Within r2SCAN+U, KAgV2Te2O12 (No. 8) is found to have a unit cell volume (36 atoms) of 527.8 Å³. CdSnPAs (No. 9) was studied in DFT (LDA), where its unit cell volume (16 atoms) equals 415.4 Å³. Within PET-MAD-S 1.6+D3(BJ) (machine-learned potential), ZrSn3Se2S6 (C2/m) is found to have a unit cell volume of 569.9 Å³ and a number of atoms in the cell of 24. LuNi4P2 (No. 136) was studied in SevenNet-l3i5 (machine-learned potential), where its unit cell volume (14 atoms) equals 177.1 Å³ and its volume per atom equals 12.65 Å³. Within MACE-MPA-0 (machine-learned potential), W3Mo (Pm-3n) is found to have a unit cell volume (8 atoms) of 128.9 Å³ and a volume per atom of 16.12 Å³. Within DFT-r2SCAN, double perovskite Ba2MgTeO6 is found to have a unit cell volume of 538.8 Å³, a number of atoms in the cell of 40 and a volume per atom of 13.47 Å³. L12 PtNi3 (No. 221) was studied in CHGNet 0.3.0 (machine-learned potential), where its unit cell volume (4 atoms) equals 48.48 Å³ and its volume per atom equals 12.12 Å³. Within DFT-r2SCAN, Nb6RhAu (No. 200) is found to have a unit cell volume (8 atoms) of 139.1 Å³ and a volume per atom of 17.39 Å³. Within DFT-r2SCAN, Sc2(SeO3)2(SeO4) (No. 14) is found to have a unit cell volume (60 atoms) of 884.4 Å³. LaCdB5O10 (P21/c) was studied in DFT-r2SCAN, where its unit cell volume (68 atoms) equals 669.1 Å³. Within r2SCAN+rVV10, Sr2CdP2 (Cmc21) is found to have a unit cell volume (20 atoms) of 534.2 Å³ and a volume per atom of 26.71 Å³. Within DFT-r2SCAN, Sn8S4SeTe3 (No. 12) is found to have a unit cell volume of 883.3 Å³ and a number of atoms in the cell of 32.